Computed values

According to r²SCAN, harmonic, at constant volume, Y6MoO12 (space group R-3) has a Cv (r2SCAN, harmonic, T = 298 K) of 374 J/(mol K).

At the r²SCAN, harmonic, at constant volume level, Cr2V3 (space group I4/mmm) shows a Cv (r2SCAN, harmonic, T = 298 K) of 113.0 J/(mol K).

At the r²SCAN+rVV10, harmonic, at constant volume level, Ti10CuGa2Sb5 (space group Cm) (element: Sb) shows a Cv (r2SCAN, harmonic, T = 298 K) of 416 J/(mol K).

According to r²SCAN, harmonic, at constant volume, Ga5RhTi6 (space group Immm) has a Cv (r2SCAN, harmonic, T = 298 K) of 278 J/(mol K).

According to r²SCAN, harmonic, at constant volume, Zr4ScN5 (space group I4/m) has a Cv (r2SCAN, harmonic, T = 298 K) of 196 J/(mol K).

At the r²SCAN, harmonic, at constant volume level, delafossite CuScO2 (space group R-3m) shows a Cv (r2SCAN, harmonic, T = 298 K) of 78.0 J/(mol K).

At the r²SCAN, harmonic, at constant volume level, SnGe2Si (space group P-4m2) shows a Cv (r2SCAN, harmonic, T = 298 K) of 90.8 J/(mol K).

According to r²SCAN, harmonic, at constant volume, Ni2FeMnB4 (space group Pmm2) has a Cv (r2SCAN, harmonic, T = 298 K) of 144.8 J/(mol K).

At the r²SCAN, harmonic, at constant volume level, Zr2Te (space group Pnma) (element: Te) shows a Cv (r2SCAN, harmonic, T = 298 K) of 71.4 J/(mol K).

According to r²SCAN, harmonic, at constant volume, MgAgSb (space group I-4c2) has a Cv (r2SCAN, harmonic, T = 298 K) of 72.3 J/(mol K).

According to r²SCAN+rVV10, harmonic, at constant volume, TlPd2Se3 (space group P-3m1) (element: Tl) has a Cv (r2SCAN, harmonic, T = 298 K) of 142.8 J/(mol K).

According to r²SCAN, harmonic, at constant volume, OsB (space group P-6m2) has a Cv (r2SCAN, harmonic, T = 298 K) of 36.4 J/(mol K).

At the r²SCAN, harmonic, at constant volume level, Be2SbI (space group I-42d) shows a Cv (r2SCAN, harmonic, T = 298 K) of 85.6 J/(mol K).

According to r²SCAN, harmonic, at constant volume, Al2Co7Fe2B8 (space group Immm) has a Cv (r2SCAN, harmonic, T = 298 K) of 348 J/(mol K).

According to r²SCAN, harmonic, at constant volume, Hf2SiC (space group P63/mmc) has a Cv (r2SCAN, harmonic, T = 298 K) of 83.2 J/(mol K).

According to r²SCAN, harmonic, at constant volume, Sc5Zr4N10 (space group C2/m) has a Cv (r2SCAN, harmonic, T = 298 K) of 361 J/(mol K).

According to r²SCAN, harmonic, at constant volume, Rh7Y4Ge6 (space group Im-3m) has a Cv (r2SCAN, harmonic, T = 298 K) of 401 J/(mol K).

At the r²SCAN, harmonic, at constant volume level, cubic scandium oxide (Sc2O3) shows a Cv (r2SCAN, harmonic, T = 298 K) of 94.0 J/(mol K). In experiments on Sc2O3 (Ia-3), the heat capacity is 94.2 J/(mol K) (Mn2O3 type, 298 K).

According to r²SCAN, harmonic, at constant volume, Ni4Be2GeSi (space group P4/mmm) has a Cv (r2SCAN, harmonic, T = 298 K) of 174.4 J/(mol K).

According to r²SCAN, harmonic, at constant volume, WSn4O11 (space group P-1) has a Cv (r2SCAN, harmonic, T = 298 K) of 291 J/(mol K).

According to r²SCAN, harmonic, at constant volume, hexagonal rhenium diboride (ReB2) (space group P63/mmc) has a Cv (r2SCAN, harmonic, T = 298 K) of 46.2 J/(mol K).

At the r²SCAN, harmonic, at constant volume level, rock-salt niobium carbide (NbC) (space group Fm-3m) shows a Cv (r2SCAN, harmonic, T = 298 K) of 37.0 J/(mol K). Experimentally, NbC (Fm-3m) has a heat capacity of 36.8 J/(mol K) (298 K).

At the r²SCAN, harmonic, at constant volume level, BaTb2PdO5 (space group Pnma) (element: Ba) shows a Cv (r2SCAN, harmonic, T = 298 K) of 187.2 J/(mol K).

According to r²SCAN, harmonic, at constant volume, K3BS3 (space group P21/c) has a Cv (r2SCAN, harmonic, T = 298 K) of 152.6 J/(mol K).

According to r²SCAN, harmonic, at constant volume, K2Hf3O8 (space group P21/m) has a Cv (r2SCAN, harmonic, T = 298 K) of 259 J/(mol K).

According to r²SCAN+rVV10, harmonic, at constant volume, rhombohedral aluminum carbide (Al4C3) has a Cv (r2SCAN, harmonic, T = 298 K) of 114.1 J/(mol K). In experiments on it, the heat capacity is 27.91 cal/(mol K) (298 K).

According to r²SCAN, harmonic, at constant volume, MoZn3N4 (space group Pmn21) has a Cv (r2SCAN, harmonic, T = 298 K) of 149.6 J/(mol K).

According to r²SCAN, harmonic, at constant volume, CsCuHfS3 (space group Cmcm) has a Cv (r2SCAN, harmonic, T = 298 K) of 138.6 J/(mol K).

According to r²SCAN, harmonic, at constant volume, Ra5Nb4O15 (space group P-3m1) has a Cv (r2SCAN, harmonic, T = 298 K) of 487 J/(mol K).

According to r²SCAN, harmonic, at constant volume, ScTi2Ru3 (space group P4/mmm) has a Cv (r2SCAN, harmonic, T = 298 K) of 136.8 J/(mol K).

At the r²SCAN, harmonic, at constant volume level, Ag4Cd2Al3 (space group R3m) shows a Cv (r2SCAN, harmonic, T = 298 K) of 215.1 J/(mol K).

According to r²SCAN, harmonic, at constant volume, wolframite-type ScNbO4 (space group P2/c) has a Cv (r2SCAN, harmonic, T = 298 K) of 111.6 J/(mol K).